Calculated properties

DFT (r2SCAN) predicts that Sr2SH2 [I4/mmm] (remark: doubtful) has a hole effective mass (harmonic mean over directions) of 1.257 m0.

DFT (PBEsol) gives post-perovskite MgGeO3 [Cmcm] (at 8 GPa) a hole effective mass (harmonic mean over directions) of 1.727 m0.

DFT (r2SCAN) gives Ag2SrTe2 [P-3m1, trigonal] a hole effective mass (harmonic mean over directions) of 0.266 m0.

DFT (PBEsol) predicts that AgCdAsO4 [I-4] has a hole effective mass (harmonic mean over directions) of 2.450 m0, an isotropic shear modulus μ (Hill approximation) of 8.72 GPa, a modulus of elasticity (Hill average) of 24.26 GPa, a c11 of 56.05 GPa and a c12 of 49.52 GPa.

DFT-LDA gives CH4N2Se [P-42_1m, tetragonal] a hole effective mass (harmonic mean over directions) of 1.846 m0.

DFT (r2SCAN) predicts that ZnMg4O5 [I4/mmm, tetragonal] has a hole effective mass (harmonic mean over directions) of 0.844 m0.

DFT (PBEsol) predicts that MoNb2O8 [Cmm2, orthorhombic] has a hole effective mass (harmonic mean over directions) of 2.282 m0.

DFT (PBEsol) gives TiZrSi2O8 [I-4m2, tetragonal] (1 + 1 superlattice) a hole effective mass (harmonic mean over directions) of 2.183 m0.